## NiAs-type CoS in P63/mmc, No. 194
PET-OMat-S (machine-learned potential) results
volume of the unit cell: 50.17 Å³
number of formula units Z: 2